DFT results

* InAsSe₃ (No. 36), point defect Sn_As: r²SCAN+rVV10 with HSE06 band edges (remark: further charges may be stable) emission width at 300 K (hole capture at charge -1) 0.25 eV
* Ba2PtZrO6 (Fm-3m), F on O's site: r²SCAN with HSE06 band edges emission width at 300 K (hole capture at charge 0) 0.71 eV
* BaGa₂Se₄ (No. 66), point defect F_Se, 8l Wyckoff site, x = 0.24, y = 0.91, z = 0: r²SCAN+rVV10 with HSE06 band edges emission width at 300 K (hole capture at charge 0) 0.56 eV
* SrSc₂S₄ (No. 62), point defect Scᵢ: r²SCAN with HSE06 band edges (remark: further charges may be stable) emission width at 300 K (hole capture at charge +2) 0.41 eV
* SrGe₂P₂ (No. 105), point defect V_P: r²SCAN with HSE06 band edges emission width at 300 K (electron capture at charge +1) 0.27 eV
* pseudowollastonite-type barium germanate, point defect Cl_O, 8f site at (0.22, 0.41, 0.39): r²SCAN with HSE06 band edges emission width at 300 K (hole capture at charge -1) 0.69 eV
* BaGa₂Si₂O₈ (No. 15), point defect K_Ba: r²SCAN with HSE06 band edges (remark: further charges may be stable) emission width at 300 K (electron capture at charge 0) 0.84 eV
* Al4SnO7 (Pmn21), Sb on Sn's site: r²SCAN with HSE06 band edges (remark: further charges may be stable) emission width at 300 K (hole capture at charge 0) 0.79 eV
* GeSiSe₃ (No. 12), point defect F_Se, crystallographic site 4i, (x, y, z) = (0.31, 0, 0.12): r²SCAN+rVV10 with HSE06 band edges emission width at 300 K (electron capture at charge 0) 0.34 eV
* hafnium oxysulfide (HfOS) (No. 198), point defect Al_Hf: r²SCAN with HSE06 band edges (remark: further charges may be stable) emission width at 300 K (electron capture at charge 0) 0.52 eV
* Bi₃In₅S₁₂ (No. 12), point defect Inᵢ: r²SCAN with HSE06 band edges (remark: further charges may be stable) emission width at 300 K (hole capture at charge +1) 0.37 eV
* Ba₄Nb₂O₉ (No. 176), point defect La_Ba, Wyckoff 2b, (x, y, z) = (0, 0, 0): r²SCAN with HSE06 band edges emission width at 300 K (hole capture at charge -3) 0.44 eV